{"formula": "La1 Pd1 Zn1", "sg": "Pnma, No. 62", "xc": "DFT-r2SCAN", "formation energy [eV per atom]": -0.72}
{"formula": "Ac2 C1 N2 O2", "sg": "P-3m1, No. 164", "xc": "DFT-r2SCAN", "formation energy [eV per atom]": -2.29}
{"formula": "Al3 O7 Sr1 Y1", "sg": "Cmm2, No. 35", "xc": "DFT-r2SCAN", "formation energy [eV per atom]": -3.44}
{"formula": "Ta2ReAu", "sg": "P4/mmm", "xc": "DFT-r2SCAN", "formation energy [eV per atom]": -0.29}
{"formula": "stibiocolumbite (NbSbO4)", "xc": "DFT-HSE06", "formation energy [eV per atom]": -2.15}
{"formula": "CaPdSn", "sg": "P21/c", "xc": "DFT-r2SCAN", "formation energy [eV per atom]": -0.78}
{"formula": "Au4 Rh1 Y5", "sg": "P4/mmm, No. 123", "xc": "DFT-HSE06", "remark": "doubtful: it includes the strain energy of another functional's geometry", "formation energy [eV per atom]": -0.91}
{"formula": "Ba3Y2WO9", "sg": "Immm", "xc": "DFT-r2SCAN", "formation energy [eV per atom]": -3.25}
{"formula": "Ga1 O4 Rb2 Tl1", "sg": "I-4, No. 82", "xc": "DFT-r2SCAN", "formation energy [eV per atom]": -1.54}
{"formula": "Ba1 Bi1 Sr1", "sg": "P4/nmm, No. 129", "xc": "r2SCAN+rVV10", "formation energy [eV per atom]": -0.97}
{"formula": "YAu6Ga", "sg": "C2/m", "xc": "DFT-r2SCAN", "formation energy [eV per atom]": -0.39}
{"formula": "C1 Ni1 Y1", "sg": "P42/mmc, No. 131", "xc": "DFT-r2SCAN", "formation energy [eV per atom]": -0.47}